Within r2SCAN+U shifted to the HSE06 gap, Co3Cs2F12Pb [P-1] is found to have a long-wavelength index of refraction of 1.68, an ion-clamped dielectric constant of 2.81, an index of refraction at 589 nm of 1.72, a birefringence Δn at long wavelengths of 0.088, a Δn at 589 nm of 0.240 and an optical absorption edge at 1 μm⁻¹ (direct transitions only) of 1.47 eV.
Within r2SCAN+rVV10 shifted to the HSE06 gap, AgCl4Tc [P-1] is found to have a long-wavelength index of refraction of 2.28, an ion-clamped dielectric constant of 5.20, an index of refraction at 589 nm of 2.46, a birefringence Δn at long wavelengths of 0.108, a Δn at 589 nm of 0.169 and an optical absorption edge at 1 μm⁻¹ (direct transitions only) of 2.62 eV.
Br8Nb3 [R-3m] was studied in r2SCAN+rVV10 shifted to the HSE06 gap, where its long-wavelength index of refraction equals 2.79, its ion-clamped dielectric constant equals 7.78, its index of refraction at 589 nm equals 2.27, its birefringence Δn at long wavelengths equals 0.159, its Δn at 589 nm equals 0.331 and its optical absorption edge at 1 μm⁻¹ (direct transitions only) equals 1.26 eV.
GaLi3O4Rb2 [Ibam] was studied in r2SCAN shifted to the HSE06 gap, where its long-wavelength index of refraction equals 1.68, its ion-clamped dielectric constant equals 2.83, its index of refraction at 589 nm equals 1.70, its birefringence Δn at long wavelengths equals 0.002, its Δn at 589 nm equals 0.002 and its Abbe value equals 46.
Within r2SCAN+rVV10 shifted to the HSE06 gap, Br12MoNa6 [R-3] is found to have a long-wavelength index of refraction of 2.51, an ion-clamped dielectric constant of 6.31, an index of refraction at 589 nm of 0.45, a birefringence Δn at long wavelengths of 0.068, a Δn at 589 nm of 0.231 and an optical absorption edge at 1 μm⁻¹ (direct transitions only) of 1.40 eV.
Cm(OH)2Cl [P2_1/m] was studied in r2SCAN shifted to the HSE06 gap, where its long-wavelength index of refraction equals 1.83, its ion-clamped dielectric constant equals 3.34, its index of refraction at 589 nm equals 1.85, its birefringence Δn at long wavelengths equals 0.032, its Δn at 589 nm equals 0.033 and its Abbe value equals 60.
Within r2SCAN+U shifted to the HSE06 gap, BaNi2(AsO4)2 [R-3] is found to have a long-wavelength index of refraction of 1.83, an ion-clamped dielectric constant of 3.36, an index of refraction at 589 nm of 1.86, a birefringence Δn at long wavelengths of 0.022, a Δn at 589 nm of 0.025 and an Abbe value of 43.
CrF5Tl2 [P4/mmm] was studied in r2SCAN+U shifted to the HSE06 gap, where its long-wavelength index of refraction equals 1.68, its ion-clamped dielectric constant equals 2.82, its index of refraction at 589 nm equals 1.70, its birefringence Δn at long wavelengths equals 0.006, its Δn at 589 nm equals 0.008 and its Abbe value equals 42.
Br8Ca2MgSr [P2/m] was studied in r2SCAN+rVV10 shifted to the HSE06 gap, where its long-wavelength index of refraction equals 1.79, its ion-clamped dielectric constant equals 3.19, its index of refraction at 589 nm equals 1.82, its birefringence Δn at long wavelengths equals 0.022, its Δn at 589 nm equals 0.023 and its Abbe value equals 34.
Within r2SCAN+rVV10 shifted to the HSE06 gap, I4O12Zr [P4/n] is found to have a long-wavelength index of refraction of 2.05, an ion-clamped dielectric constant of 4.19, an index of refraction at 589 nm of 2.10, a birefringence Δn at long wavelengths of 0.122, a Δn at 589 nm of 0.135 and an Abbe value of 27.
Within r2SCAN+rVV10 shifted to the HSE06 gap, Cl8Pu2RbTl [P2/m] is found to have a long-wavelength index of refraction of 1.69, an ion-clamped dielectric constant of 2.86, an index of refraction at 589 nm of 1.71, a birefringence Δn at long wavelengths of 0.094, a Δn at 589 nm of 0.102 and an Abbe value of 44.
Cl4F2HfRb2 [C2/m] was studied in r2SCAN+rVV10 shifted to the HSE06 gap, where its long-wavelength index of refraction equals 1.68, its ion-clamped dielectric constant equals 2.82, its index of refraction at 589 nm equals 1.70, its birefringence Δn at long wavelengths equals 0.091, its Δn at 589 nm equals 0.102 and its Abbe value equals 44.